Computed values

| Compound | Symmetry | Functional | Result |
|---|---|---|---|
| Gd(SO₄)Cl | P2₁/c | HSE06 hybrid DFT | electronic permittivity 3.08; refractive index 1.76; birefringence 0.037; reflectance below the gap 0.075; electronic polarisability 10.0 Å³ per formula unit |
| Y₅Cu₂Te | I4/mcm | r2SCAN meta-GGA | states at the Fermi level 0.57 per eV per atom |
| Zr₂Pt₉In | P4/mmm | r2SCAN meta-GGA | elastic constant (C11) 321 GPa; elastic constant (C12) 187 GPa; elastic constant (C13) 186 GPa; elastic constant (C33) 315 GPa; elastic constant (C44) 111 GPa; elastic constant (C66) 118 GPa |
| FeRhPd | P4/nmm | SCAN+rVV10 | magnetic moment 1.2 μB per atom |